[DFT-r2SCAN] NbMn (Pm-3m): calculated density = 8.64 g/cm^3, signed distance to the hull of all other phases (positive above) = 62 meV atom⁻¹, atomization energy per atom = 4.81 eV per atom, electronic DOS g(EF) = 0.30 per eV per atom